{"compound": "BaHgPb", "space_group": "P6_3mc", "method": "r2SCAN meta-GGA", "total moment μ_tot [μB per formula unit]": 0.00}
{"compound": "Mn2ZnO3", "space_group": "Immm", "method": "PBE+U", "magnetic moment [μB per formula unit]": 0.00}
{"compound": "Li2SnS3", "space_group": "C2/m", "method": "r2SCAN meta-GGA", "magnetic moment [μB/formula unit]": 0.00}
{"compound": "Sc2O2S", "space_group": "P63/mmc", "method": "r2SCAN meta-GGA", "net magnetic moment [μB per formula unit]": 0.00}
{"compound": "La14YMg", "space_group": "Amm2", "method": "r2SCAN meta-GGA", "total magnetic moment [μB per formula unit]": 0.43}
{"compound": "BaSrAl4O8", "space_group": "Imm2", "method": "r2SCAN meta-GGA", "net magnetic moment [μB per formula unit]": 0.00}
{"compound": "Ca13Pr2", "space_group": "P-1", "method": "r2SCAN meta-GGA", "remark": "4f moments left out", "magnetic moment per formula unit [μB]": 0.00}
{"compound": "TaRuCoAl", "space_group": "F-43m", "method": "DFT-LDA", "net moment [μB/formula unit]": 0.34}
{"compound": "EuNi4Sb2", "space_group": "P4_2/mnm", "method": "HSE12s", "remark": "another spin order may be lower", "net moment per formula unit [μB]": 9.80}
{"compound": "Zr2N2Se", "space_group": "Immm", "method": "HSE06 hybrid DFT", "net magnetic moment [μB/formula unit]": 0.00}
{"compound": "KMgSn", "space_group": "P4/nmm", "method": "r2SCAN meta-GGA", "magnetic moment [μB/formula unit]": 0.00}
{"compound": "MnIr3Al2", "space_group": "P4/mmm", "method": "DFT-LDA", "remark": "not the ground state", "total spin moment [μB per formula unit]": 4.20}
{"compound": "CsCl-type MnHg", "space_group": "Pm-3m", "method": "r2SCAN meta-GGA", "total magnetic moment [μB/formula unit]": 0.00}
{"compound": "LiCaPaF8", "space_group": "I-4", "method": "r2SCAN meta-GGA", "net magnetic moment [μB/formula unit]": 0.00}
{"compound": "SbAsO3", "space_group": "Pbca", "method": "HSE06+D3", "total magnetic moment per formula unit [μB]": 0.00}
{"compound": "BaCdZn", "space_group": "P6_3/mmc", "method": "r2SCAN meta-GGA", "total moment μ_tot [μB per formula unit]": 0.00}
{"compound": "S4N2", "space_group": "P4_2nm", "method": "r2SCAN meta-GGA", "magnetic moment per formula unit [μB]": 0.00}
{"compound": "LiTaCo2H6", "space_group": "Fm-3m", "method": "r2SCAN meta-GGA", "magnetic moment per formula unit [μB]": 0.25}
{"compound": "Cs4NaSnWO3F9", "space_group": "P21/m", "method": "r2SCAN meta-GGA", "total magnetic moment [μB/formula unit]": 0.00}
{"compound": "CoAg", "space_group": "P3m1", "method": "HSE12", "remark": "another spin order may be lower", "total spin moment [μB per formula unit]": 2.10}
{"compound": "LiBiSe2", "space_group": "C2/c", "method": "r2SCAN+rVV10", "total magnetic moment per formula unit [μB]": 0.00}
{"compound": "W2Se3S", "space_group": "P-6m2", "method": "r2SCAN+D4", "magnetic moment [μB/formula unit]": 0.00}
{"compound": "TiGa3Si2", "space_group": "Pmmn", "method": "r2SCAN meta-GGA", "magnetic moment per formula unit [μB]": 0.00}
{"compound": "KYGe4", "space_group": "R-3m", "method": "r2SCAN meta-GGA", "total moment μ_tot [μB per formula unit]": 0.00}